{"formula": "Ti2Bi5O12", "sg": "C2/m", "xc": "MACE-MPA-0 (machine-learned potential)", "wavenumber of the lowest-lying optical phonon at the Brillouin zone centre (negative if imaginary) [cm⁻¹]": -40.29}
{"formula": "SnZnSe2", "sg": "R3m", "case": "at 1 GPa", "xc": "rVV10", "wavenumber of the lowest-lying optical phonon at the Brillouin zone centre (negative if imaginary) [cm⁻¹]": 33.76}
{"formula": "Al₂B₂N₂SbAs", "sg": "Cm, no. 8", "xc": "r2SCAN", "wavenumber of the lowest-lying optical phonon at the Brillouin zone centre (negative if imaginary) [cm⁻¹]": 90.65}
{"formula": "Hg₂SnSiAs₄", "sg": "I4̄, no. 82", "xc": "PET-MAD-S 1.6 (machine-learned potential)", "wavenumber of the lowest-lying optical phonon at the Brillouin zone centre (negative if imaginary) [cm⁻¹]": 32.36}
{"formula": "Sn₃GeO₈", "sg": "P4̄m2, no. 115", "xc": "r2SCAN", "wavenumber of the lowest-lying optical phonon at the Brillouin zone centre (negative if imaginary) [cm⁻¹]": 53.90, "average lattice thermal conductivity at 300 K [W m⁻¹ K⁻¹]": 7.672, "in-plane (⊥ c) lattice thermal conductivity at 300 K [W m⁻¹ K⁻¹]": 8.887, "κ_ph ∥ c at 300 K [W m⁻¹ K⁻¹]": 5.241, "isotopically pure lattice thermal conductivity κ_pure at 300 K, averaged over x, y and z [W m⁻¹ K⁻¹]": 7.743}
{"formula": "In₇Sn₂", "sg": "P3̄1m, no. 162", "xc": "r2SCAN", "wavenumber of the lowest-lying optical phonon at the Brillouin zone centre (negative if imaginary) [cm⁻¹]": 29.60}
{"formula": "NaScPb₂O₆", "sg": "R3, no. 146", "case": "+0.5% (101̄0) biaxial strain", "xc": "r2SCAN", "wavenumber of the lowest-lying optical phonon at the Brillouin zone centre (negative if imaginary) [cm⁻¹]": 123.1, "average high-frequency dielectric constant": 5.656, "zero-frequency electronic refractive index (directional average)": 2.378}
{"formula": "WPtAgAl", "sg": "F-43m", "xc": "PBEsol", "wavenumber of the lowest-lying optical phonon at the Brillouin zone centre (negative if imaginary) [cm⁻¹]": 97.46}